Task: estimate the r²SCAN result for NbTa2Se4 in C2/m.
Answer: shear modulus 57.6 GPa, Young's modulus (Y) 144 GPa, Poisson coefficient 0.25, D_calc 9.03 g cm⁻³, inverse volume compressibility 93.0 GPa and elastic anisotropy (universal index) 0.27